Computed values

Within MACE-MPA-0+D3(BJ) (machine-learned potential), Ga5 In1 N6 (No. 156) is found to have a lowest optical phonon at the zone centre (negative if imaginary) of 60.18 cm⁻¹.
Within r²SCAN, KLi3SiS4 (P-1) is found to have an energy above hull of 0.0 meV/atom, a cohesive energy of 3.82 eV/atom and a density of 1.92 g/cm³.